DFT results

- GaAlTe2 (space group P-6m2): LDA unit cell volume 233.7 Å³, number of atoms in the cell 8